{"compound": "Ir₃NiMo₂Hg₂", "space_group": "No. 107", "method": "r²SCAN", "unit-cell volume [Å³]": 248.8, "number of formula units Z": 2}